Calculated properties

NaCa3RuO6 in R-3c
functional: r2SCAN
K/μ: 1.79
speed of longitudinal sound waves: 6.89 km s⁻¹
sound velocity vT (shear mode): 3.90 km s⁻¹
average elastic wave velocity vm: 4.33 km s⁻¹
Debye temperature: 558 K
lower limit of lattice thermal conductivity: 1.5 W/m·K

MnNi2Cu in P4/mmm
functional: r2SCAN
remark: metallic, and in good metals electrons carry most of the heat
K/μ: 2.18
speed of longitudinal sound waves: 5.72 km s⁻¹
sound velocity vT (shear mode): 3.05 km s⁻¹
average elastic wave velocity vm: 3.41 km s⁻¹
Debye temperature: 450 K
lower limit of lattice thermal conductivity: 1.3 W/m·K

PdSmP in No. 194
functional: r2SCAN
remark: metallic, and in good metals electrons carry most of the heat
K/μ: 2.32
speed of longitudinal sound waves: 4.83 km s⁻¹
sound velocity vT (shear mode): 2.53 km s⁻¹
average elastic wave velocity vm: 2.83 km s⁻¹
Debye temperature: 312 K
lower limit of lattice thermal conductivity: 0.76 W/m·K

RhSrAs2 in No. 63
functional: r2SCAN
remark: metallic, and in good metals electrons carry most of the heat
K/μ: 2.92
speed of longitudinal sound waves: 4.31 km s⁻¹
sound velocity vT (shear mode): 2.09 km s⁻¹
average elastic wave velocity vm: 2.35 km s⁻¹
Debye temperature: 252 K
lower limit of lattice thermal conductivity: 0.61 W/m·K

LaSi5 in No. 71
functional: r2SCAN
remark: metallic, and in good metals electrons carry most of the heat
K/μ: 1.71
speed of longitudinal sound waves: 5.96 km s⁻¹
sound velocity vT (shear mode): 3.42 km s⁻¹
average elastic wave velocity vm: 3.80 km s⁻¹
Debye temperature: 426 K
lower limit of lattice thermal conductivity: 1.0 W/m·K

Ga3Ir4Y2Ge in No. 115
functional: r2SCAN
remark: metallic, and in good metals electrons carry most of the heat
K/μ: 4.90
speed of longitudinal sound waves: 4.21 km s⁻¹
sound velocity vT (shear mode): 1.69 km s⁻¹
average elastic wave velocity vm: 1.91 km s⁻¹
Debye temperature: 217 K
lower limit of lattice thermal conductivity: 0.62 W/m·K

Ta7Mo in Cmmm
functional: r2SCAN
remark: metallic, and in good metals electrons carry most of the heat
K/μ: 3.29
speed of longitudinal sound waves: 4.30 km s⁻¹
sound velocity vT (shear mode): 2.00 km s⁻¹
average elastic wave velocity vm: 2.25 km s⁻¹
Debye temperature: 257 K
lower limit of lattice thermal conductivity: 0.68 W/m·K

CaSb3Se6 in No. 11
functional: r2SCAN+rVV10
remark: metallic, and in good metals electrons carry most of the heat
K/μ: 2.30
speed of longitudinal sound waves: 3.16 km s⁻¹
sound velocity vT (shear mode): 1.66 km s⁻¹
average elastic wave velocity vm: 1.86 km s⁻¹
Debye temperature: 184 K
lower limit of lattice thermal conductivity: 0.40 W/m·K

NbCa3O6 in No. 148
functional: r2SCAN
remark: metallic, and in good metals electrons carry most of the heat
K/μ: 2.86
speed of longitudinal sound waves: 6.68 km s⁻¹
sound velocity vT (shear mode): 3.26 km s⁻¹
average elastic wave velocity vm: 3.66 km s⁻¹
Debye temperature: 449 K
lower limit of lattice thermal conductivity: 1.2 W/m·K

NiPbSr3O6 in No. 167
functional: r2SCAN+U
K/μ: 1.83
speed of longitudinal sound waves: 5.33 km s⁻¹
sound velocity vT (shear mode): 3.00 km s⁻¹
average elastic wave velocity vm: 3.34 km s⁻¹
Debye temperature: 412 K
lower limit of lattice thermal conductivity: 1.1 W/m·K

TiCr7O12 in No. 1
functional: r2SCAN+U
K/μ: 2.11
speed of longitudinal sound waves: 8.55 km s⁻¹
sound velocity vT (shear mode): 4.61 km s⁻¹
average elastic wave velocity vm: 5.14 km s⁻¹
Debye temperature: 715 K
lower limit of lattice thermal conductivity: 2.2 W/m·K

MgInSn2 in P4/mmm
functional: r2SCAN
remark: metallic, and in good metals electrons carry most of the heat
K/μ: 5.25
speed of longitudinal sound waves: 3.05 km s⁻¹
sound velocity vT (shear mode): 1.19 km s⁻¹
average elastic wave velocity vm: 1.35 km s⁻¹
Debye temperature: 137 K
lower limit of lattice thermal conductivity: 0.35 W/m·K

NdCr2Si2 in I4/mmm
functional: r2SCAN
remark: metallic, and in good metals electrons carry most of the heat
K/μ: 1.37
speed of longitudinal sound waves: 5.83 km s⁻¹
sound velocity vT (shear mode): 3.55 km s⁻¹
average elastic wave velocity vm: 3.92 km s⁻¹
Debye temperature: 446 K
lower limit of lattice thermal conductivity: 1.0 W/m·K

Al10Ru2Ce in No. 63
functional: r2SCAN
remark: metallic, and in good metals electrons carry most of the heat
K/μ: 1.40
speed of longitudinal sound waves: 6.90 km s⁻¹
sound velocity vT (shear mode): 4.18 km s⁻¹
average elastic wave velocity vm: 4.62 km s⁻¹
Debye temperature: 542 K
lower limit of lattice thermal conductivity: 1.3 W/m·K

GaFeCa2O5 in No. 62
functional: r2SCAN+U
K/μ: 2.16
speed of longitudinal sound waves: 7.28 km s⁻¹
sound velocity vT (shear mode): 3.90 km s⁻¹
average elastic wave velocity vm: 4.35 km s⁻¹
Debye temperature: 561 K
lower limit of lattice thermal conductivity: 1.6 W/m·K

IrSrN in No. 131
functional: r2SCAN
remark: metallic, and in good metals electrons carry most of the heat
K/μ: 2.08
speed of longitudinal sound waves: 4.74 km s⁻¹
sound velocity vT (shear mode): 2.56 km s⁻¹
average elastic wave velocity vm: 2.86 km s⁻¹
Debye temperature: 322 K
lower limit of lattice thermal conductivity: 0.78 W/m·K